First-principles data

Q: What does r²SCAN, static, by perturbation theory give for TiAlKO4 (No. 173)?
A: The static-limit second-order nonlinear coefficient d for identical polarisations at the optimum orientation is 4.42 pm/V and the static powder SHG coefficient is 2.28 pm/V.